Compound, Space group, Case, Theory, Calculated band gap [eV]
ordered Ag2In0.5Ga0.5, "Cmcm, #63", (100) in-plane biaxial strain of -1.5%, r2SCAN meta-GGA, 0.00
Mg2Zn3SeTe4, "R3m, #160", -, HISS, 2.56